CaRuBN (No. 129) by r2SCAN => width of the energy range where the principal components of Re ε differ in sign 1.78 eV, average interband dielectric loss factor ε″ over the 800–2500 nm band 19
Ca2Eu2As2O (Cmm2), 2 + 2 superlattice by HSE06 => ΔHf -1.8 eV/atom
PtICl3 (C2/m) by r2SCAN+rVV10 => calculated minimum direct band gap 0.63 eV, calculated Eg (with SOC) 0.64 eV
InTeI (No. 14), zinc substitutional on indium by the study of a defect (r2SCAN+rVV10, against HSE06's band edges, with one trapped carrier's self-interaction removed) => defect formation energy (DFE) with EF at the center of the band gap, under defect-favoring growth conditions 0.57 eV, acceptor-related photoluminescence band maximum ħω_max 0.67 eV, classical capture barrier 0.11 eV
ordered WNbSi1.5Ge0.5 (No. 6) by r2SCAN => ΔHf -0.1 eV/atom
MnCoZnGa (No. 121) by r2SCAN => magnitude of e²qQ/h at the Ga site 3.30 MHz, highest Ga NQR frequency 1.74 MHz
LaMoMnSi2 (No. 119) by r2SCAN+SOC => magnetocrystalline anisotropy constant 1.57 MJ/m³, magneto-crystalline anisotropy energy E_MCA 0.92 meV per magnetic atom, μ₀H_K 15 T, dimensionless magnetic hardness (κ) 5.36, theoretical maximum energy product 14 kJ/m³, spin magnetisation 0.26 T
PdCuZn (P21/m) by r2SCAN => unscreened Drude plasma frequency ħω_p 7.53 eV, minimum unscreened plasma energy over polarizations 7.42 eV, −ε′/ε″ (633 nm) 0.59, fraction of incident sunlight absorbed by an opaque specimen 28 %, luminous transmittance T_lum for a 10 nm thin film 32 %, width of the energy range where the principal components of Re ε differ in sign 0.00 eV
HfPdAl (No. 38) by r2SCAN (remark: the magnetic order is undecided) => magnetic moment per atom 0.1 μB/atom
AgHg2InSe4 (I-42m) by r2SCAN+rVV10 => C11 58.1 GPa, C12 46.2 GPa, C13 47.5 GPa, C33 61.5 GPa, C44 18.8 GPa, C66 19.3 GPa
La3CoTe (No. 176) by r2SCAN+SOC => Co orbital moment for magnetization along the c axis 0.050 Bohr magnetons
δ-Y2S3 (No. 11), holes by r2SCAN+SOC => thermopower at 600 K for a doping level of 1e+18 cm⁻³ 586 μV/K, thermopower at 600 K for a doping level of 1e+19 cm⁻³ 388 μV/K, thermopower at 600 K for a doping level of 1e+20 cm⁻³ 199 μV/K, thermopower at 600 K for a doping level of 1e+21 cm⁻³ 71 μV/K